DFT results

formula, space group, case, theory, remark, specific surface energy [J/m^2]
TaNbCo, Fmmm, "(110) slab, 4.3 Å thick film", DFT (PBEsol), -, 2.86
Ca₃NbO₆, R3̄, (213̄1) slab, r2SCAN meta-GGA, -, 0.58
Zr2Ge3, Pmmn, (001) surface, r2SCAN meta-GGA, -, 1.07
Cs2Cd3Te4, Ibam, (011) surface, r2SCAN+rVV10, -, 0.35
Zn(OH)F, Pnma, (001) surface, r2SCAN meta-GGA, -, 0.53
CaAu₂, Imma, "(101) slab, terminated by 2 Au over Ca", r2SCAN meta-GGA, -, 1.02
Pd8AuZn2, C2/m, (40-3) surface, r2SCAN meta-GGA, -, 1.59
Ba₂IrPtIn₄, Amm2, "(010) slab, terminated by Ba₂IrPtIn₄ over Ba₂IrPtIn₄", r2SCAN meta-GGA, -, 0.92
TlGe₅₂Bi, R3m, (112̄0) slab, r2SCAN meta-GGA, -, 1.07
BaAu₂InSn, P4/nmm, "(110) slab, 7.3 Å thick film", r2SCAN+SOC, doubtful: it includes the strain energy of another functional's geometry, 0.69
FeBe5, F-43m, "(100) surface, ending in half a plane of Be over 2 Be", r2SCAN meta-GGA, -, 2.44
LuCuSi, P63/mmc, "(10-12) surface, ending in CuSi over 2 Lu", r2SCAN meta-GGA, -, 1.42